orthorhombic Ru2BC3 (space group Fmm2, orthorhombic) / PBEsol / volume of the unit cell (48 atoms) 416.7 Å³
LaInO3 (space group P63/mmc) / MACE-MPA-0+D3(BJ) (machine-learned potential) / volume of the unit cell (10 atoms) 158.3 Å³ / volume per atom 15.83 Å³
tetragonal HfTa2Mo3C6 (space group P4/mmm, tetragonal) / HSE06 / volume of the unit cell 129.1 Å³ / number of atoms in the cell 12
ZrCuSiAs-type LaMnAsO (space group P4/nmm) / r2SCAN / volume of the unit cell 153.9 Å³ / number of atoms in the cell 8
monoclinic CaSc4O6 (space group C2/m, monoclinic) / r2SCAN / volume of the unit cell 265.3 Å³ / number of atoms in the cell 22 / volume per atom 12.06 Å³
trigonal YScAlN3 (space group P3m1, trigonal) / PBEsol / volume of the unit cell (6 atoms) 67.48 Å³ / volume per atom 11.25 Å³
SnGe4S3Te2 (space group I4mm) / r2SCAN / volume of the unit cell 490.5 Å³ / number of atoms in the cell 20
monoclinic Pd4AuCuSn4 (space group Pm, monoclinic) / BEEF-vdW / volume of the unit cell (Z = 1) 201.6 Å³ / volume per atom 20.16 Å³
monoclinic BaN2 (space group C2/c, monoclinic) / PET-MAD-S 1.6 (machine-learned potential) / volume of the unit cell (12 atoms) 217.9 Å³
rhombohedral Ti3Co4Ag (space group R-3m, rhombohedral) / rMS-RPBEl / volume of the unit cell (hexagonal axes) 310.8 Å³ / number of atoms in the cell 24
Mg2SnSiO6 (space group R3) / rigid-ion Morse (force field) / volume of the unit cell (hexagonal axes) 300.9 Å³ / number of formula units Z 3 / volume per atom 10.03 Å³
FeMnAl2 (space group P4/mmm) / PBEsol / volume of the unit cell 48.10 Å³ / number of formula units Z 1 / volume per atom 12.03 Å³
cubic Cd2AuAg (space group Fm-3m, cubic) / PBEsol / volume of the unit cell 291.5 Å³ / number of atoms in the cell 16
In3AlP4 (space group Pmm2) / PBEsol / volume of the unit cell 192.1 Å³ / number of formula units Z 1
monoclinic ordered RuGe0.5Si0.5 (space group P2_1, monoclinic) / PET-OMAD-S (machine-learned potential) / volume of the unit cell (8 atoms) 107.7 Å³ / volume per atom 13.46 Å³
rhombohedral Pt3TeS4Se (space group R3, rhombohedral) / r²SCAN+D3(BJ) / volume of the unit cell (hexagonal axes) 539.8 Å³ / number of atoms in the cell 27
tetragonal TiN (space group I4/mmm, tetragonal) / PET-OMAD-S (machine-learned potential) / volume of the unit cell (Z = 2) 37.12 Å³
Sr2SnBiO6 (space group Fm-3m) / OFR2 / volume of the unit cell 591.4 Å³ / number of formula units Z 4
rhombohedral KLi2P (space group R-3m, rhombohedral) / HSE06 / volume of the unit cell (hexagonal axes, 12 atoms) 263.4 Å³
rhombohedral Cu2AuSn4 (space group R-3m, rhombohedral) / r2SCAN / volume of the unit cell (hexagonal axes) 445.4 Å³ / number of formula units Z 3
trigonal HfWMoC2N2H2 (space group P3m1, trigonal) / r²SCAN+rVV10 / volume of the unit cell (9 atoms) 85.41 Å³ / volume per atom 9.490 Å³
rhombohedral AgNbO3 (space group R-3c, rhombohedral) / r2SCAN / volume of the unit cell (hexagonal axes) 362.4 Å³ / number of atoms in the cell 30
SrCaMgAsSb (space group Cmc21) / vdW-DF3-opt2 / volume of the unit cell 579.0 Å³ / number of formula units Z 4
orthorhombic C3N (space group Cmmm, orthorhombic) / r²SCAN+rVV10 / volume of the unit cell (16 atoms) 198.2 Å³